DFT results

At the Meep, on r2SCAN+U with the gap of HSE06 level, trigonal V4Ti2O9 (space group #165) shows a wire grid polariser extinction ratio (ER) at 365 nm of 2.1 dB and an optical transmittance of the wire grid at a wavelength of 365 nm of 81 %.